Computed values

delafossite CuAlO2 (R-3m), electrons by HSE06 + SOC → S (300 K, doping 1e+18 cm⁻³) -465 μV K⁻¹, S (300 K, doping 1e+19 cm⁻³) -270 μV K⁻¹, S (300 K, doping 1e+20 cm⁻³) -106 μV K⁻¹, S (300 K, doping 1e+21 cm⁻³) -62 μV K⁻¹
Ruddlesden-Popper Sr2TiO4 (I4/mmm), electrons by r2SCAN + SOC → S (300 K, doping 1e+18 cm⁻³) -544 μV K⁻¹, S (300 K, doping 1e+19 cm⁻³) -346 μV K⁻¹, S (300 K, doping 1e+20 cm⁻³) -150 μV K⁻¹, S (300 K, doping 1e+21 cm⁻³) -21 μV K⁻¹
Mg₃ZnO₄ (P4/mmm), holes in the valence band by HSE06 + SOC → S (300 K, doping 1e+18 cm⁻³) 607 μV K⁻¹, S (300 K, doping 1e+19 cm⁻³) 409 μV K⁻¹, S (300 K, doping 1e+20 cm⁻³) 211 μV K⁻¹, S (300 K, doping 1e+21 cm⁻³) 42 μV K⁻¹
AgTiVO5 (C2/c), electrons by HSE06 + SOC → S (300 K, doping 1e+18 cm⁻³) -519 μV K⁻¹, S (300 K, doping 1e+19 cm⁻³) -324 μV K⁻¹, S (300 K, doping 1e+20 cm⁻³) -158 μV K⁻¹, S (300 K, doping 1e+21 cm⁻³) -53 μV K⁻¹
C₄H₁₂N₁₂Na₂O₆ (C2/m), holes in the valence band by r2SCAN + SOC (remark: The holes are so heavy that they may hop rather than move in bands, which the calculation assumes) → S (300 K, doping 1e+18 cm⁻³) 704 μV K⁻¹, S (300 K, doping 1e+19 cm⁻³) 506 μV K⁻¹, S (300 K, doping 1e+20 cm⁻³) 307 μV K⁻¹, S (300 K, doping 1e+21 cm⁻³) 101 μV K⁻¹
Bi₂ScAlO₆ (P2₁/c), holes in the valence band by r2SCAN + SOC → S (300 K, doping 1e+18 cm⁻³) 600 μV K⁻¹, S (300 K, doping 1e+19 cm⁻³) 403 μV K⁻¹, S (300 K, doping 1e+20 cm⁻³) 212 μV K⁻¹, S (300 K, doping 1e+21 cm⁻³) 72 μV K⁻¹
safflorite (cobalt diarsenide) (Pnnm), holes in the valence band by HSE06 + SOC → S (300 K, doping 1e+18 cm⁻³) -2 μV K⁻¹, S (300 K, doping 1e+19 cm⁻³) -2 μV K⁻¹, S (300 K, doping 1e+20 cm⁻³) -2 μV K⁻¹, S (300 K, doping 1e+21 cm⁻³) 1 μV K⁻¹
Ba₂SnOF₆ (Cc), holes in the valence band by HSE06 + SOC (remark: The holes are so heavy that they may hop rather than move in bands, which the calculation assumes) → S (300 K, doping 1e+18 cm⁻³) 720 μV K⁻¹, S (300 K, doping 1e+19 cm⁻³) 522 μV K⁻¹, S (300 K, doping 1e+20 cm⁻³) 325 μV K⁻¹, S (300 K, doping 1e+21 cm⁻³) 133 μV K⁻¹